B4PAsSb2 (space group Amm2), +1.5% biaxial strain in the (010) plane by DFT (r2SCAN) -> longest Sb bond length in the first coordination shell 2.266 angstrom, lattice strain perpendicular to the (010) planes -0.389 %